Simulation summary

We ran DFT (r2SCAN) on the (100) surface of L12 YPt3 [Pm-3m] (ending in half a plane of Pt over YPt) and found that its vacuum work function is 4.72 eV.

When GaBiS [C2/m] (+1% biaxial strain in the (100) plane) is calculated with rev-vdW-DF2, the V/N is 27.3 Å^3/atom.

When CaScZr2N4 [Imma] is calculated with DFT (r2SCAN), the Drude plasma frequency is 4.69 eV, the square root of the mean-square Fermi velocity is 8.10 ×10⁵ m/s, the electrical resistivity times electron MFP is 18.2 ×10⁻¹⁶ Ω m², the minimum plasma energy ħω_p is 4.46 eV, the max. plasma freq. is 4.82 eV and the ρλ along the most favorable axis is 17.4 ×10⁻¹⁶ Ω m².

We ran r2SCAN+rVV10 on MnRb2S4Zr [Fddd, no. 70] and found that its avg. Bader vol. (Rb) is 30.4 Å^3, its avg. Bader vol. (Mn) is 14.1 Å^3, its avg. Bader vol. (Zr) is 14.7 Å^3 and its avg. Bader vol. (S) is 38.2 Å^3.